Simulation summary

Q: What does r2SCAN shifted to the HSE06 gap give for Bi3ZrNbO9 (P21)?
A: The refractive index at 589 nm normal to the ab plane is 2.35, the nb(589 nm) is 2.37 and the refractive index at 589 nm for light polarized along a is 2.39.